Mn2GeI6 (space group No. 162); r2SCAN+rVV10 (remark: doubtful); CBM effective mass: 1.94 m_e
HgCl (space group I4/mmm); r2SCAN+rVV10; CBM effective mass: 0.61 m_e
BaSrAmSbO6 (space group No. 2); DFT-r2SCAN; CBM effective mass: 8.30 m_e
CsCrP2Se3S4 (space group No. 5); r2SCAN+rVV10; CBM effective mass: 4.50 m_e
MgSc2O4 (space group Cmce); DFT-r2SCAN; CBM effective mass: 1.18 m_e
Cs2Cu(CO3)2 (space group No. 43); DFT-r2SCAN; CBM effective mass: 10.00 m_e
sodium nickel palladium oxide (Na2NiPd2O6) (space group No. 12); r2SCAN+U; CBM effective mass: 2.20 m_e
lithium iridium fluoride (LiIrF6) (space group No. 148); DFT-r2SCAN; CBM effective mass: 34.00 m_e